DFT results

Calculations on Cs2ICl5 in P21/m with r2SCAN yield a bulk modulus K of 10 GPa.

With r2SCAN, we obtain for the (10-14) face of Sc2SiTe in R-3m, no. 166 a work function Φ of 4.3 eV.

With revPBE0, we obtain for Pb3MgS3Se in R3m, no. 160 (+4.5% biaxial strain in (0001), no Poisson relaxation) a calculated band-gap energy of 1.9 eV.

With r²SCAN+rVV10 with HSE06 band edges, we obtain for a NaInS2 (10-11) (R-3m)/Y2O3 (110) (Ia-3) heterostructure a valence band offset Ev(NaInS2) − Ev(Y2O3) of 0.52 eV and a conduction band offset Ec(NaInS2) − Ec(Y2O3) of -2.35 eV.

Calculations on Cr2La2BaO7 in I4/mmm, no. 139 with HSE06 yield an electronic part of the relative permittivity (εel) of 4.71, an index of refraction (n) of 2.17, a n_max − n_min of 0.046, a reflectance R (hν < Eg) of 0.136 and an electronic polarisability of 20.8 Å³ per formula unit.

Calculations on Cs2LiMnC6N6 in Fm-3m, no. 225 with r2SCAN yield an average atomic basin volume of cesium from Bader analysis of 41.4 Å^3, an average atomic basin volume of lithium from Bader analysis of 3.1 Å^3, an average atomic basin volume of manganese from Bader analysis of 7.8 Å^3, an average atomic basin volume of carbon from Bader analysis of 11.5 Å^3 and an average atomic basin volume of nitrogen from Bader analysis of 22.1 Å^3.

With MACE-MPA-0 (machine-learned potential), we obtain for delafossite CuInO2 in R-3m (+1.5% uniaxial strain along [11-20]) an energy relative to the unstrained structure of 1.063 meV/atom and a σ (uniaxial, tension positive) of 1.578 GPa.

With HSE06+D3(BJ), we obtain for C12H8AgN5O3 in C2, no. 5 a calculated band-gap energy of 3.1 eV.